When HfNbWMo3 (P4mm) is calculated with DFT (r2SCAN), the magnetic moment is 0.00 μB per formula unit. When PtNi3 (C2/m) is calculated with DFT-PBE, the total magnetic moment is 2.39 μB per formula unit. When Be3TeSe2 (P61) is calculated with r2SCAN+rVV10, the total spin moment per formula unit is 0.00 μB. When Ba6Si2OS (P21/c) is calculated with r2SCAN+rVV10, the net moment per formula unit is 0.00 μB.